Computed values

CuAl3 (space group C2/m) was studied in BEEF-vdW, where its unit-cell volume (8 atoms) equals 121.4 Å³ and its volume per atom equals 15.17 Å³.
Within SevenNet-l3i5 (machine-learned potential), Cs2AgPBr6 (space group Fm-3m) is found to have a cell volume (Z = 4) of 1319 Å³.
double perovskite Ca2LuTaO6 was studied in r²SCAN, where its unit cell volume equals 255.8 Å³ and its number of formula units Z equals 2.
Ni2Cu2Al (space group I4/mmm) was studied in PET-OMat-S (machine-learned potential), where its cell volume (Z = 2) equals 116.4 Å³.
InGa2AsSb2 (space group P3m1) was studied in BLYP, where its unit-cell volume (6 atoms) equals 193.5 Å³ and its volume per atom equals 32.25 Å³.
Sb4Se3Te3 (space group C2/m) was studied in GGA-PBE, where its unit cell volume (20 atoms) equals 638.2 Å³.
Within HSE06+D3, CH3F (space group P2_1/c) is found to have a unit cell volume (Z = 4) of 182.5 Å³.
Ca2MgC3N6 (space group C2/m) was studied in LDA, where its volume of the unit cell (24 atoms) equals 299.9 Å³.
Within GGA-PBEsol, AgCuAl2Se4 (space group I-4) is found to have a volume of the conventional unit cell (Z = 2) of 362.0 Å³.
Within r²SCAN, C15 GdPt2 is found to have a unit-cell volume of 452.4 Å³, a number of formula units Z of 8 and a volume per atom of 18.85 Å³.
CeMnSi (space group P4/nmm) was studied in GGA-PBEsol, where its conventional cell volume (Z = 2) equals 107.2 Å³.
RbSnInBr6 (space group P312) was studied in HISS, where its cell volume (9 atoms) equals 355.7 Å³.